Calculated properties

According to HSE06, Hg2BrF in Cm has a calculated band gap Eg of 2.57 eV.

At the HSE06 level, a 2D sheet of Mo2WO8 in P-3m1 (N = 2 layers) shows a calculated band gap Eg of 0.00 eV.